DFT results

## Ti3VSi4 (Pmmm)
HSE06 results
volume of the unit cell (8 atoms): 111.4 Å³

## VIn3O4Cl4 (Fmm2)
r²SCAN+D3(BJ) results
volume of the unit cell (48 atoms): 897.2 Å³
volume per atom: 18.69 Å³

## stannite Cu2CdSnS4 (I-42m)
LDA results
volume of the unit cell: 323.5 Å³
number of atoms in the cell: 16

## orthorhombic Au1 In1 Pd3 (Cmcm)
PBEsol results
volume of the unit cell: 327.0 Å³
number of formula units Z: 4

## orthorhombic Ge1 Nd1 Ni1 (Pnma)
r2SCAN results
volume of the unit cell (12 atoms): 228.5 Å³

## tetragonal Al3 Ir1 Ni1 Rh1 (P4mm)
PBE results
volume of the unit cell (Z = 1): 78.94 Å³

## altaite (PbTe)
SevenNet-l3i5 (machine-learned potential) results
volume of the unit cell: 283.3 Å³
number of atoms in the cell: 8

## monoclinic Cd2 Hg2 Se1 Te3 (Cm)
PBEsol results
volume of the unit cell: 528.0 Å³
number of formula units Z: 2

## hexagonal Al1 Fe3 Sc2 (P63/mmc)
r2SCAN results
remark: doubtful
volume of the unit cell: 183.5 Å³
number of formula units Z: 2

## rhombohedral As3 B7 P2 Sb2 (R3m)
PET-MAD-S 1.6 (machine-learned potential) results
volume of the unit cell (hexagonal axes): 601.1 Å³
number of atoms in the cell: 42

## tetragonal Cd2 Cu1 O4 Zn1 (P-42m)
r2SCAN results
remark: doubtful: it relaxed to a cell whose proportions differ from the given one's by over 8%
volume of the unit cell (8 atoms): 102.8 Å³
volume per atom: 12.86 Å³

## tetragonal Ga1 Se1 (P42/ncm)
r²SCAN+rVV10 results
volume of the unit cell: 367.8 Å³
number of atoms in the cell: 16

## CsPbGaCl6 (P312)
r2SCAN results
volume of the unit cell (Z = 1): 318.2 Å³

## BeCdSSe (R3m)
PBEsol results
volume of the unit cell (hexagonal axes, Z = 3): 248.1 Å³

## tetragonal In1 Lu2 Pt2 (P4/mbm)
r2SCAN results
volume of the unit cell (Z = 2): 208.2 Å³
volume per atom: 20.82 Å³

## tetragonal Pd15 Pt1 Sn4 (P4/mmm)
r2SCAN results
volume of the unit cell (Z = 1): 316.0 Å³